Crystal & Functional & Remark & Theoretical Tauc gap [eV] & Real part of the refractive index at 633 nm \\
\hline
a-AlCaBO$_{x}$N$_{y}$ (Al:Ca:B = 37:32:31, O:N = 93:7) & r2SCAN with HSE06's shift & a learned potential made the glass & 5.663 & 1.670 \\